First-principles data

- La3FeO6 (No. 36), at a temperature of 600 K: r2SCAN+U frequency below which heat is carried in 100 nm grains (50%) 52 cm-1, frequency below which heat is carried in 100 nm grains (90%) 192 cm-1